Calculated properties

At the DFT (PBE) level, H-phase Ti₂AlN shows a formation enthalpy of -1.17 eV/atom.